Simulation summary

Crystal & Space group & Theory & Remark & Bulk over shear modulus & Longitudinal sound speed [km/s] & Transverse sound speed [km/s] & Mean sound speed [km/s] & Debye temperature [K] & Minimum lattice thermal conductivity [W/(m K)] \\
\hline
Au3AgCa4 & I4/mmm, tetragonal & r2SCAN & metallic, and in good metals electrons carry most of the heat & 2.53 & 3.24 & 1.65 & 1.85 & 191 & 0.44 \\
RbK5Br6 & C2/m & r²SCAN+rVV10 & - & 1.95 & 3.15 & 1.74 & 1.93 & 175 & 0.34 \\
Cu2CoLa8 & C2/m, monoclinic & r2SCAN & metallic, and in good metals electrons carry most of the heat & 2.61 & 2.76 & 1.39 & 1.56 & 151 & 0.32 \\
SrBa2Li4As4 & Immm, orthorhombic & r2SCAN & - & 1.33 & 4.32 & 2.65 & 2.92 & 305 & 0.66 \\
AgYCaSe2S & Cmcm, orthorhombic & r2SCAN & - & 2.79 & 4.02 & 1.98 & 2.22 & 231 & 0.54 \\
Pt5Pd6Mn & Cmmm, orthorhombic & r2SCAN & metallic, and in good metals electrons carry most of the heat & 3.23 & 4.40 & 2.06 & 2.32 & 280 & 0.78 \\
CrScC2 & P63/mmc, hexagonal & r2SCAN & metallic, and in good metals electrons carry most of the heat & 1.36 & 8.83 & 5.37 & 5.94 & 810 & 2.3 \\
Na5C3N6 & Im-3m, cubic & r2SCAN & metallic, and in good metals electrons carry most of the heat & 2.08 & 6.17 & 3.34 & 3.73 & 470 & 1.3 \\
Ti8BiO7 & Cmmm, orthorhombic & r2SCAN & metallic, and in good metals electrons carry most of the heat & 1.83 & 6.98 & 3.92 & 4.36 & 561 & 1.5 \\
GaCr6Ge & Pm-3, cubic & r2SCAN & metallic, and in good metals electrons carry most of the heat & 0.87 & 5.43 & 3.66 & 4.00 & 505 & 1.3 \\
YNb2Co2 & I4/mmm & r2SCAN & metallic, and in good metals electrons carry most of the heat & 2.57 & 5.37 & 2.72 & 3.05 & 348 & 0.88 \\
Na2ZnO2 & P21/c & r2SCAN & - & 2.07 & 5.50 & 2.98 & 3.33 & 422 & 1.2 \\